With PBE, we obtain for Sr₂CuO₄ (space group I4/mmm) a volume of the conventional unit cell of 190.5 Å³, a number of formula units Z of 2 and a volume per atom of 13.61 Å³.

With PBE0+SOC, we obtain for BaSrTiSe₄ (space group P2₁/m) a volume of the conventional unit cell of 428.4 Å³ and a number of formula units Z of 2.

Calculations on CsSiH₃ (space group P2₁/m) with r²SCAN+rVV10 yield a volume of the conventional unit cell (10 atoms) of 203.7 Å³.

Calculations on NaRa₂O₆Br (space group Fm3̄m) with HSE06 yield a volume of the conventional unit cell (40 atoms) of 581.1 Å³.

With PET-MAD-S 1.6 (machine-learned potential), we obtain for Pb₄SnSeTe₄ (space group Imm2) a volume of the conventional unit cell of 671.1 Å³ and a number of atoms in the cell of 20.

With r2SCAN, we obtain for Ba₃CaGa₃ (space group P6₃/mmc) a volume of the conventional unit cell of 473.8 Å³ and a number of formula units Z of 2.

Calculations on Ga5AlP6 (space group Pmm2) with r2SCAN yield a volume of the conventional unit cell of 243.7 Å³ and a number of atoms in the cell of 12.

Calculations on IrCu (space group Pm3̄m) with LDA yield a volume of the conventional unit cell (Z = 1) of 24.97 Å³ and a volume per atom of 12.48 Å³.

Calculations on MgCd₅Y₈Ag₂ (space group I4/mmm) with r2SCAN yield a volume of the conventional unit cell of 820.3 Å³ and a number of formula units Z of 2.

With PBE, we obtain for CsTl₄Br₅ (space group R3̄m) a volume of the conventional unit cell (hexagonal axes, Z = 3) of 1084 Å³ and a volume per atom of 36.15 Å³.

With SevenNet-0 (machine-learned potential), we obtain for WTiN (space group C2/m) a volume of the conventional unit cell of 146.4 Å³ and a number of atoms in the cell of 12.

With PET-OMAD-S (machine-learned potential), we obtain for BaMg2Sb2 (space group C2/m) a volume of the conventional unit cell of 315.9 Å³ and a number of formula units Z of 2.

Calculations on TlBiTe₂ (space group P3̄m1) with r²SCAN+rVV10 yield a volume of the conventional unit cell of 141.2 Å³ and a number of formula units Z of 1.

Calculations on Be₂(BO₃)Br (space group R3̄c) with r2SCAN yield a volume of the conventional unit cell (hexagonal axes) of 563.2 Å³, a number of formula units Z of 6 and a volume per atom of 13.41 Å³.

With MACE-MPA-0+D3(BJ) (machine-learned potential), we obtain for In₂AlN₃ (space group P3m1) a volume of the conventional unit cell of 166.5 Å³, a number of atoms in the cell of 12 and a volume per atom of 13.87 Å³.

Calculations on PdPtBe₄ (space group F222) with r2SCAN yield a volume of the conventional unit cell of 248.2 Å³ and a number of formula units Z of 4.

With r²SCAN+rVV10+SOC, we obtain for Hg₂SeTe (space group P3m1) a volume of the conventional unit cell of 252.1 Å³ and a number of formula units Z of 2.

With PBEsol, we obtain for SrMg5Sn2O (space group Cm) a volume of the conventional unit cell of 381.8 Å³ and a number of formula units Z of 2.

With PET-OMat-S (machine-learned potential), we obtain for α-cristobalite-like CO₂ a volume of the conventional unit cell (Z = 4) of 93.92 Å³ and a volume per atom of 7.827 Å³.

With LDA, we obtain for GeTiO3 (space group R-3) a volume of the conventional unit cell (hexagonal axes) of 394.3 Å³ and a number of formula units Z of 6.

Calculations on Ca₂MnO₃ (space group Immm) with r²SCAN+rVV10 yield a volume of the conventional unit cell (12 atoms) of 151.0 Å³ and a volume per atom of 12.59 Å³.

With r2SCAN, we obtain for Nb₂Co₂GaSb (space group I4̄2d) a volume of the conventional unit cell of 392.6 Å³, a number of formula units Z of 4 and a volume per atom of 16.36 Å³.

Calculations on SmTi₂AlN (space group P4/mmm) with PET-OMat-S (machine-learned potential) yield a volume of the conventional unit cell of 86.07 Å³ and a number of atoms in the cell of 5.

With rVV10, we obtain for CaMg₂NSb (space group P4/mmm) a volume of the conventional unit cell (5 atoms) of 95.33 Å³ and a volume per atom of 19.07 Å³.